| Formula | Symmetry | System | Functional | Remark | Result |
|---|---|---|---|---|---|
| RbZn4(BO3)3 | P2/c | - | DFT-r2SCAN | - | conduction-band Fröhlich electron–phonon coupling constant 3.00; polaron binding energy for electrons 137 meV; polaronic electron mass 0.88 m₀; mean longitudinal optical phonon energy 44 meV |
| MgHfPd2 | Fm-3m | - | BEEF-vdW | - | softest optical mode frequency at q = 0 (negative if unstable) 101.4 cm-1 |
| Cd2ZnO3 | Imm2 | substitutional Dy on the Cd site (Dy_Cd), in the growth that favours it most | r2SCAN with HSE06 band edges | further charges may be stable; Its formation energy is below zero at every Fermi level, so either the crystal takes up this defect in bulk, or a competing phase that would limit it isn't listed | E_f(q = +1, EF = E_VBM) -1.59 eV; E_f(q = 0, EF = E_VBM) -0.34 eV |
| Zr2Se3 | Cc | - | DFT-r2SCAN | - | zirconium 4d density of states at the Fermi energy per eV per zirconium atom 1.03; selenium 4p density of states at the Fermi energy per eV per selenium atom 0.11 |
| Ba2AgC | C2/m | - | DFT-r2SCAN | - | density 5.08 g/cm^3; ΔE vs. competing phases 57 meV atom⁻¹; cohesion energy 3.77 eV/atom; density of states at the Fermi level 0.61 per eV per atom |
| CrFeGe2 | P21 | - | DFT-r2SCAN | - | number of 4p electrons per germanium atom in filled states 2.8; mean energy of the filled germanium 4p states measured from the Fermi level -4.19 eV |
| Al2O3–MgO glass (51.5 mol% Al2O3, 48.5 mol% MgO) | - | - | r2SCAN+rVV10 | a learned potential made the glass | vibrational specific heat (harmonic, T = 500 K) 1.04 J/g·K; vibrational specific heat (harmonic, T = 600 K) 1.09 J/g·K |
| Cd5S2Te3 | Imm2 | - | PET-OMat-S+D3(BJ) (machine-learned potential) | - | atomic volume 30.5 Å³/atom |
| K8SrPb3Cl16 | C2/m | - | r2SCAN+rVV10 | - | atomic volume 30.6 Å³/atom |
| YAlTeO6 | P-31c | electrons | r2SCAN with spin–orbit coupling | - | maximum power factor per unit relaxation time (PF/τ) for Seebeck magnitudes ≥ 100 μV/K at 300 K 3.0 ×10¹⁰ W/(m K² s) |
| TiO2(110) (P42/mnm)/BiF3(010) | - | - | r2SCAN+rVV10 with HSE06 band edges | - | valence band offset (TiO2 relative to BiF3) 1.91 eV |
| ZrRhIrSn | I-4m2 | - | DFT-r2SCAN | - | average net Bader charge per Zr atom 1.70 e; average net Bader charge per Rh atom -0.79 e; average net Bader charge per Ir atom -1.35 e; average net Bader charge per Sn atom 0.43 e |
| Ti6Co5 | Cmmm | - | DFT-r2SCAN | metallic, and in good metals electrons carry most of the heat | K/μ 2.04; longitudinal elastic wave velocity (vl) 6.11 km/s; shear wave velocity 3.33 km/s; average elastic wave velocity vm 3.71 km/s; Debye temperature 458 K; κph,min 1.2 W/mK |
| TiIr | Amm2 | - | DFT-r2SCAN | - | titanium 3d density of states at the Fermi energy per eV per titanium atom 1.04; iridium 5d density of states at the Fermi energy per eV per iridium atom 0.39 |
| Zr3CoRu2 | P4/mmm | - | DFT-r2SCAN | - | DOS at the Fermi level 0.45 per eV per atom |
| MgNiFe4O8 | C2/m | - | r2SCAN+U | - | energy above the convex hull 1 meV atom⁻¹; density 4.93 g/cm^3 |